First-principles data

Calculations on LiMgAgTe$_2$ (I$\bar{4}$m2, #119) with HSE06 yield an effective mass of electrons of 0.16 m_0.
With r2SCAN+rVV10, we obtain for SiTe (Cm, #8) an effective mass of electrons of 0.44 m_0.
With PBEsol, we obtain for In$_3$Al$_3$As$_4$P$_2$ (Cm, #8) (at p = 2 GPa) an effective mass of electrons of 0.12 m_0.
Calculations on BaCa$_2$PuCl$_8$ (P2/m, #10) with r2SCAN+rVV10 yield an effective mass of electrons of 0.80 m_0.
With GLLB-SC, we obtain for Ga$_2$SnI$_6$ (R3, #146) (remark: doubtful) an effective mass of electrons of 0.62 m_0.
With r²SCAN, we obtain for BaAgScS$_3$ (Cmcm, #63) an effective mass of electrons of 0.99 m_0.
Calculations on BaSr5S2Se4 (C2/m) with r²SCAN (remark: doubtful) yield an effective mass of electrons of 0.41 m_0.
Calculations on MgZn$_4$SSe$_4$ (R3m, #160) with r²SCAN yield an effective mass of electrons of 0.16 m_0.
With r2SCAN+rVV10, we obtain for RbZnInAs$_2$ (C2/m, #12) an effective mass of electrons of 0.23 m_0.
Calculations on Li$_4$B$_9$S$_9$ (P$\bar{1}$, #2) with r²SCAN yield an effective mass of electrons of 2.40 m_0.
Calculations on K$_2$CdGeSe$_4$ (I$\bar{4}$, #82) with r2SCAN+rVV10 yield an effective mass of electrons of 0.32 m_0.
Calculations on Ca$_4$SmO(BO$_3$)$_3$ (Cm, #8) with r²SCAN yield an effective mass of electrons of 0.74 m_0.